We ran HSE06 on Ca3Fe3SbSi2O14 (P321, #150) (remark: the magnetic order is undecided) and found that its magnetic moment is 5.00 μB/formula unit.
We ran r2SCAN+rVV10 on cubic perovskite barium zirconium oxide and found that its net magnetic moment is 0.00 μB/formula unit.
When Zr2NiGe2 (C2/m) is calculated with r2SCAN, the net magnetic moment is 0.00 μB/formula unit.
When Hf2ReSi2 (P4/mbm, #127) is calculated with r2SCAN, the total magnetic moment is 0.00 μB/formula unit.
We ran r2SCAN on Ag2ZnIn7 (I4/mmm, #139) and found that its total spin moment is 0.00 μB/formula unit.
When Co2Se (Cmcm, #63) is calculated with rev-vdW-DF2, the magnetic moment is 2.00 μB/formula unit.
We ran r2SCAN on LaGdO2 (R-3m, #166) and found that its magnetic moment is 0.00 μB/formula unit.
We ran mBEEF on TbPtAs (F-43m, #216) (remark: another spin order may be lower) and found that its magnetic moment per formula unit is 5.99 μB.